With r2SCAN+rVV10, we obtain for monoclinic MnRb₄TeCl₄ (space group Cm) a unit cell volume (40 atoms) of 1344 Å³ and a volume per atom of 33.60 Å³.